Computed values

When Zn₂CdHgS₃Se [Pm] ((001) biaxial strain, ε = +2.4%) is calculated with HSE06 hybrid DFT, the d_max from Cd to its first coordination shell is 2.590 Å and the relative change in the (001) interplanar spacing is -2.181 %.